Simulation summary

| Formula | Symmetry | System | Functional | Result |
|---|---|---|---|---|
| TiNi/BeTe(110) interface | - | - | r²SCAN | interface energy 0.42 J/m² |
| Ti$_4$Pb | I4/m | (110)-oriented surface | r²SCAN | work function 4.33 eV |
| ordered KNa$_{0.5}$Li$_{0.5}$S$_{0.5}$Se$_{0.5}$ | Pmm2 | - | r2SCAN+D3(BJ) | static dielectric constant 8.7 |
| LiMn5Br12 | C2/m | - | r2SCAN+U+rVV10 | magnetic moment 1.33 μB/atom |